Simulation summary

Within optPBE-vdW, K2CaTiSe4 (P2/m) is found to have a unit cell volume (Z = 1) of 218.7 Å³ and a volume per atom of 27.34 Å³.